Simulation summary

PBEsol+DMFT predicts that a (110)-oriented film of CoV (~10 Å thick) has a Sommerfeld parameter γ of 23.92 mJ/(mol K²).
r2SCAN meta-GGA gives TaNb₂Mo₃ (P4/mmm) an E_above_hull of 2 meV atom⁻¹, a cohesive energy (E_coh) of 6.44 eV per atom, a density of states at the Fermi level of 0.57 per eV per atom, a bare electronic specific heat coefficient γ of 8.04 mJ/(mol K²), a density of 10.87 g cm⁻³ and an energy of formation including the spin-orbit interaction of -0.155 eV per atom.
r2SCAN meta-GGA predicts that La₂UZrN₄ (P2/m) has an E_above_hull of 0.0 meV atom⁻¹, a cohesive energy (E_coh) of 6.47 eV per atom, a density of states at the Fermi level of 0.33 per eV per atom, a bare electronic specific heat coefficient γ of 6.24 mJ/(mol K²), a density of 8.97 g cm⁻³ and an energy of formation including the spin-orbit interaction of -1.715 eV per atom.
r2SCAN+U predicts that KMnF₄ (P2₁/c) has an isochoric heat capacity CV at T = 50 K of 30.6 J/(mol K), an isochoric heat capacity CV at T = 100 K of 71.4 J/(mol K), an isochoric heat capacity CV at T = 200 K of 111.0 J/(mol K), an isochoric heat capacity CV at T = 298 K of 127.8 J/(mol K), an isochoric heat capacity CV at T = 600 K of 143.4 J/(mol K) and an isochoric heat capacity CV at T = 1000 K of 147.0 J/(mol K).
PET-MAD, harmonic, on a structure that the potential relaxed and DFT didn't predicts that Ba₃Y₂P₄ (C2/c) has an edge ratio ν_high/ν_low of the lowest-lying vibrational band gap predicted by an ML potential (1 for a gapless spectrum) of 1, a zero-point vibrational energy (ZPVE) from a machine-learning interatomic potential of 28.1 meV atom⁻¹ and a S_vib (298 K, MLIP) of 336.6 J/(mol K).
r2SCAN meta-GGA gives MgAu₃Al₂ (P4/mmm) an E_above_hull of 96 meV atom⁻¹, a cohesive energy (E_coh) of 3.59 eV per atom, a density of states at the Fermi level of 0.27 per eV per atom, a bare electronic specific heat coefficient γ of 3.84 mJ/(mol K²), a density of 11.18 g cm⁻³ and an energy of formation including the spin-orbit interaction of -0.416 eV per atom.
r2SCAN meta-GGA predicts that NaSr2PuO6 (P21/c) has an isochoric heat capacity CV at T = 50 K of 44 J/(mol K), an isochoric heat capacity CV at T = 100 K of 102 J/(mol K), an isochoric heat capacity CV at T = 200 K of 174 J/(mol K), an isochoric heat capacity CV at T = 298 K of 206 J/(mol K), an isochoric heat capacity CV at T = 600 K of 237 J/(mol K) and an isochoric heat capacity CV at T = 1000 K of 245 J/(mol K).
r2SCAN meta-GGA predicts that W₂NiB₂ (P4/mbm) has an E_above_hull of 91 meV atom⁻¹, a cohesive energy (E_coh) of 6.96 eV per atom, a density of states at the Fermi level of 0.35 per eV per atom, a bare electronic specific heat coefficient γ of 4.05 mJ/(mol K²), a density of 14.43 g cm⁻³ and an energy of formation including the spin-orbit interaction of -0.348 eV per atom.